Computed values

Q: What does r2SCAN give for Li2CdGeO4 in Pmn21?
A: The volume of the unit cell (Z = 2) is 185.6 Å³.

Q: What does PBEsol give for tetragonal AlMoSb in I4mm?
A: The volume of the unit cell (6 atoms) is 101.2 Å³.

Task: estimate the PBEsol result for orthorhombic O2SSr in Aea2.
Answer: volume of the unit cell 255.8 Å³, number of formula units Z 4 and volume per atom 15.99 Å³

Task: estimate the HSE06 result for MoW2N3 in R32.
Answer: volume of the unit cell (hexagonal axes, 18 atoms) 179.5 Å³